With DFT (r2SCAN), we obtain for V3Sb(PO4)6 (space group P1) a conduction-band density-of-states effective mass of 9.2 m0, an electron effective density of states (Nc) at 300 K of 7e+20 per cm³, an energy difference from the first conduction band to the next with the same spin of 0.07 eV, an energy distance to the bottom of the conduction band of opposite spin of 0.43 eV, a mh of 15 m0 and a density of states effective mass of holes of 9.4 m0. Calculations on KLiTlCl3 (space group P21/m) with r²SCAN+rVV10 yield a conduction-band density-of-states effective mass of 3.0 m0, an electron effective density of states (Nc) at 300 K of 1.3e+20 per cm³, an energy separation to the next conduction band of 0.00 eV, a mh of 10 m0, a density of states effective mass of holes of 12 m0 and an effective density of states in the valence band at 300 K of 1e+21 per cm³. With DFT (r2SCAN), we obtain for Cs2Co3S4 (space group Ibam, orthorhombic) a conduction-band density-of-states effective mass of 4.3 m0, an electron effective density of states (Nc) at 300 K of 2.2e+20 per cm³, an energy difference from the first conduction band to the next with the same spin of 0.06 eV, a mh of 2.2 m0, a density of states effective mass of holes of 4.2 m0 and an effective density of states in the valence band at 300 K of 2.1e+20 per cm³. Calculations on Rb3PaNp3S8 (space group R-3m, rhombohedral) with r²SCAN+rVV10 yield a conduction-band density-of-states effective mass of 0.36 m0, an electron effective density of states (Nc) at 300 K of 5.3e+18 per cm³, an energy difference from the first conduction band to the next with the same spin of 0.17 eV, an energy distance to the bottom of the conduction band of opposite spin of 0.47 eV, a mh of 18 m0 and a density of states effective mass of holes of 11 m0.